Computed values

When CsBr2F [P4/mmm, #123] is calculated with r2SCAN+rVV10, the magnitude of CQ(Br) is 729 MHz, the highest-frequency Br NQR line is 365 MHz, the fluorine electric field gradient (Vzz) is 8.96 ×10²¹ V/m² and the quadrupole asymmetry parameter for fluorine is 0.00.
When Mg2LaCa [Fm-3m, #225] is calculated with r²SCAN, the shear elastic modulus is 19.1 GPa, the tensile modulus is 47.6 GPa, the ν is 0.24, the density is 3.00 g/cm³, the bulk modulus (K) is 30.9 GPa and the elastic anisotropy (universal index) is 2.0.